Computed values

formula; space group; system; theory; calculated smallest direct gap [eV]
CaSc2B2O7; #155; at a pressure of 2 GPa; HSE06; 6.360
C4H12F4O2S2Sn2; #2; at a pressure of 3 GPa; HSE06+D3(BJ); 5.312